{"compound": "C15H14N2O6", "space_group": "P-1", "method": "r2SCAN+rVV10", "electron effective mass for density of states calculations [m_e]": 9.1, "effective density of states in the conduction band at room temperature [cm⁻³]": 6.9e+20, "gap to the next-higher conduction band [eV]": 0.09, "hole effective mass mh* [m_e]": 8.4, "hole density-of-states effective mass [m_e]": 6.5, "Nv at room temperature [cm⁻³]": 4.1e+20}
{"compound": "Ga5IrTi3", "space_group": "P-62m", "method": "PET-OMat-S (machine-learned potential)", "wavenumber of the lowest-lying optical phonon at the Brillouin zone centre (negative if imaginary) [cm⁻¹]": 101.2}
{"compound": "CaSeO3", "space_group": "P21", "method": "r²SCAN", "convex hull distance ΔE_hull [meV atom⁻¹]": 14, "cohesive energy of the solid [eV atom⁻¹]": 4.65, "crystallographic density Dx [g cm⁻³]": 3.31}
{"compound": "Bi2TeSe2", "space_group": "R3m", "method": "r2SCAN + spin-orbit coupling", "spin-splitting energy ΔE (VB) [meV]": 120, "α (VB spin splitting) [eV Å]": 1.8, "conduction-band spin splitting [meV]": 180, "conduction-band spin-splitting coefficient α [eV Å]": 2.9}